Computed values

Within DFT (r2SCAN), DyNaO2 (C2/c) is found to have a mean atomic volume of 13.6 Å³ per atom.
Within r2SCAN+D3(BJ)-ATM, TaTlK2Se4 (I-42m) (on the lattice of Rb2TlTaSe4) is found to have a min. optical phonon freq. at Γ (imag. as negative) of 34.77 cm^-1, a mean clamped-ion dielectric constant of 4.665, a n_avg (long-wavelength limit, mean over directions) of 2.160 and a birefringence Δn (ne − no) of 0.349.
Cr2Pt3 (I4/mmm) was studied in DFT-LDA (remark: doubtful), where its mean atomic volume equals 13.3 Å³ per atom.
Cu2SiS3(010) on RbHoO2(10-14) was studied in r2SCAN+rVV10 with HSE06 band edges (remark: 4f levels left out), where its valence band discontinuity ΔEv (positive if higher in Cu2SiS3) equals 1.30 eV and its conduction band discontinuity ΔEc (positive if higher in Cu2SiS3) equals -1.25 eV.
Within DFT (r2SCAN), GaInCu2Se4 (I-42m) is found to have an in-plane (ab) electron effective mass of 0.048 mₑ and an electron effective mass along [001] of 0.056 mₑ.
NiCeAs (P-6m2) was studied in DFT (r2SCAN), where its cohesive energy per atom equals 4.96 eV per atom and its D_calc equals 7.78 g/cm³.
C6H2Cl2INO2 (Pnma) was studied in r2SCAN+rVV10, where its minimum C–H interatomic distance equals 1.08 Å, its minimum O–N interatomic distance equals 1.22 Å, its shortest C–C distance equals 1.38 Å, its minimum C–Cl interatomic distance equals 1.72 Å and its minimum C–I interatomic distance equals 2.08 Å.
C4H12N2O10P2V2 (P21/c) was studied in r2SCAN+U+rVV10, where its elastic stiffness C11 equals 69.5 GPa, its elastic stiffness C12 equals 45.7 GPa, its elastic stiffness C13 equals 38.4 GPa, its elastic stiffness C22 equals 107 GPa, its elastic stiffness C23 equals 37.1 GPa and its elastic stiffness C33 equals 67.9 GPa.
Within DFT (r2SCAN), TlNaF4 (P4/mmm) is found to have an in-plane (ab) electron effective mass of 0.45 mₑ and an electron effective mass along [001] of 0.66 mₑ.
Within r2SCAN+rVV10 with HSE06 band edges, a mercury vacancy in HgNa4P2 (R-3m) is found to have a number of unpaired electrons in the +1 charge state of 1, a number of unpaired electrons in the 0 charge state of 0.00, a number of unpaired electrons in the -1 charge state of 1 and a number of unpaired electrons in the -2 charge state of 0.00.
Y2LaSe3 (Immm) was studied in r2SCAN+rVV10, where its minimum Y–Se interatomic distance equals 2.87 Å and its minimum La–Se interatomic distance equals 2.93 Å.
Al5NiCoTi4 (Pm) (-2% biaxial strain in the (010) plane) was studied in DFT (r2SCAN), where its distance from nickel to the furthest atom in its first coordination sphere equals 2.551 Å and its ε⊥ (normal to the (010) plane) equals 1.681 %.